DFT results

Q: What does the study of a defect in DD-RSH-CAM (with r²SCAN+rVV10's lattice and size correction) give for interstitial H in wurtzite BeTe (P63mc)?
A: The defect's donor level by DD-RSH-CAM, below the conduction-band bottom is 2.33 eV, the defect's acceptor level by DD-RSH-CAM, above the valence-band top is 0.80 eV, the defect's deepest level by DD-RSH-CAM, from the nearer band edge is 0.80 eV and the formation energy of interstitial H⁺ at the valence-band top, from H2 gas, by DD-RSH-CAM is 1.64 eV.

Task: estimate the the study of a defect in DD-RSH-CAM (with r²SCAN's lattice and size correction) result for Nb at an interstitial site (Nbᵢ) in B-ditantalum pentoxide (#15).
Answer: defect's donor level by DD-RSH-CAM, below the conduction-band bottom 1.03 eV, defect's acceptor level by DD-RSH-CAM, above the valence-band top 4.75 eV and defect's deepest level by DD-RSH-CAM, from the nearer band edge 2.13 eV